{"compound": "ZrN (100)/SnS monolayer junction", "method": "r²SCAN+rVV10 with HSE06 band edges", "remark": "this method failed a lab check: a barrier's change between two contacts, against spectra", "φ_Bn [eV]": 0.186, "φ_Bp [eV]": 1.952}
{"compound": "film of Zr0.9Si0.1O2 on MoS2 monolayer", "method": "r²SCAN with hybrid band edges", "remark": "a learned potential made the glass; this method failed its lab check", "conduction band discontinuity (Zr0.9Si0.1O2 relative to MoS2) [eV]": 1.782, "valence band discontinuity (hole barrier) [eV]": 1.828}
{"compound": "rhombohedral Ga2O3 (0001) contacted by BaNbO3 (111)", "method": "r²SCAN+rVV10 with HSE06 band edges", "remark": "this method failed a lab check: a barrier's change between two metals on one substrate", "φ_Bn [eV]": 0.03, "φ_Bp [eV]": 4.61}
{"compound": "Pnma NiGe(001) on Pca21 CoAsS(010)", "method": "r²SCAN+rVV10 with HSE06 band edges", "remark": "this method failed a lab check: a barrier's change between two metals on one substrate", "φ_Bn [eV]": 0.75, "φ_Bp [eV]": 1.03}
{"compound": "Im-3m Nb(100) on I-42d CuGaS2(103), fit 3", "method": "r²SCAN+rVV10 with HSE06 band edges", "remark": "this method failed a lab check: a barrier's change between two metals on one substrate", "φ_Bn [eV]": 1.26, "φ_Bp [eV]": 0.923}
{"compound": "CaPb3 on ZnO(10-10)", "method": "r²SCAN with HSE06 band edges", "remark": "this method failed its lab check", "φ_Bn [eV]": -0.04, "φ_Bp [eV]": 2.54}
{"compound": "VNi3/H-terminated diamond (100) stack", "method": "r²SCAN with HSE06 band edges", "remark": "this method failed its lab check", "φ_Bn [eV]": 4.40, "φ_Bp [eV]": 0.89}
{"compound": "Pa-3 PdAs2(111) on Pnma Sr2Ge(001)", "method": "r²SCAN+rVV10 with HSE06 band edges", "remark": "this method failed a lab check: a barrier's change between two metals on one substrate", "φ_Bn [eV]": 0.52, "φ_Bp [eV]": 0.26}